At the PBEsol level, InScTe2 [R3m] shows a volume of the unit cell (hexagonal axes, 12 atoms) of 350.8 Å³.

According to PBE, AlIn3B2P6 [Cm] has a cell volume V of 480.2 Å³ and a number of formula units Z of 2.

According to PET-OMat-S (machine-learned potential), WMoTiO9 [P4mm] has a cell volume V of 172.8 Å³ and a number of formula units Z of 1.

According to PET-OMAD-S (machine-learned potential), B2 RuHf has a unit cell volume of 32.97 Å³, a number of atoms in the cell of 2 and a volume per atom of 16.49 Å³.

At the r2SCAN level, CuNi2Mn [P4/mmm] shows a unit cell volume (Z = 1) of 45.72 Å³.

According to PBEsol, lead(II) zirconate (PbZrO3) [Amm2] has a unit cell volume (10 atoms) of 144.6 Å³.

According to SevenNet-0 (machine-learned potential), TiO2 [Fd-3m] has a cell volume (Z = 8) of 594.2 Å³.

According to r2SCAN, KCu4SnSe4 [P4/mmm] has a cell volume V of 204.1 Å³ and a number of atoms in the cell of 10.

At the PET-OMAD-S (machine-learned potential) level, AlInN2 [P3m1] shows a volume of the conventional unit cell of 51.67 Å³ and a number of atoms in the cell of 4.

According to r2SCAN+rVV10, chalcopyrite SnCdSb2 has a unit cell volume of 550.4 Å³ and a number of formula units Z of 4.

At the MACE-MPA-0 (machine-learned potential) level, lithium nickel dioxide (LiNiO2) [I4_1/amd] shows a cell volume V (Z = 4) of 141.5 Å³.

According to r2SCAN, cubic perovskite monostrontium ruthenate (remark: not the ground state) has a cell volume V of 61.71 Å³ and a number of atoms in the cell of 5.

At the r2SCAN level, 4H-gallium(III) antimonide shows a volume of the unit cell of 230.4 Å³ and a number of formula units Z of 4.

According to r2SCAN, AlAg4Sc5 [P4/mmm] has a unit cell volume (Z = 1) of 198.4 Å³.

At the SevenNet-l3i5 (machine-learned potential) level, RhLaPF [P4/nmm] shows a volume of the conventional unit cell (8 atoms) of 143.5 Å³.

According to HSE06, Ge3SiO8 [Cmmm] has a unit cell volume of 212.9 Å³, a number of atoms in the cell of 24 and a volume per atom of 8.870 Å³.

At the PBEsol level, L12 Pt3Cr shows a unit cell volume of 57.53 Å³ and a number of formula units Z of 1.

According to PET-OMat-S (machine-learned potential), Cu2AgCo [P4/mmm] has a unit cell volume of 52.53 Å³ and a number of atoms in the cell of 4.

According to revPBE, SiGe [Imm2] has a unit cell volume of 454.6 Å³, a number of formula units Z of 10 and a volume per atom of 22.73 Å³.

According to rMS-RPBEl, In3AlP4 [Pm] has a unit-cell volume of 198.6 Å³ and a number of formula units Z of 1.

At the PBEsol level, Lu4Na4SeS7 [R3m] shows a cell volume V (hexagonal axes) of 1032 Å³ and a number of formula units Z of 3.

According to MACE-MPA-0 (machine-learned potential), MgPtPdSn [Pmmm] has a volume of the conventional unit cell of 68.60 Å³, a number of atoms in the cell of 4 and a volume per atom of 17.15 Å³.

At the PET-OMat-S (machine-learned potential) level, BiInPd3Ni [P3m1] shows a unit-cell volume (Z = 1) of 104.1 Å³.

According to r2SCAN+D4, lithiophilite (lithium manganese(II) phosphate) has a volume of the conventional unit cell of 296.2 Å³ and a number of formula units Z of 4.

At the PBEsol level, AuIn3O6 [P-1] shows a volume of the conventional unit cell of 123.5 Å³ and a number of formula units Z of 1.

According to PET-MAD-S 1.6 (machine-learned potential), platinum dialuminide (PtAl2) [P4/mmm] has a unit cell volume (Z = 1) of 52.41 Å³.

According to PBE+D3, C15 Ir2Y [Fd-3m] has a conventional cell volume (Z = 8) of 423.8 Å³.

At the CHGNet 0.3.0 (machine-learned potential) level, Rh [Fm-3m] shows a unit cell volume (4 atoms) of 56.92 Å³ and a volume per atom of 14.23 Å³.

At the PBEsol level, AgYLaMg [P4mm] shows a unit-cell volume of 104.7 Å³ and a number of formula units Z of 1.

According to HSE06, Sn4Sc5 [C2/m] has a cell volume V (18 atoms) of 412.5 Å³.

According to PBEsol, Pb2CaSrO6 [Pmc2_1] has a cell volume (20 atoms) of 283.4 Å³.

According to r2SCAN, Pd6Cu2AuZn3 [Cmmm] has a cell volume V of 338.9 Å³ and a number of formula units Z of 2.